DFT results

Q: What does DFT (r2SCAN) give for BaPt2As2 (P4/nmm)?
A: The conventional cell volume (10 atoms) is 210.7 Å³ and the volume per atom is 21.07 Å³.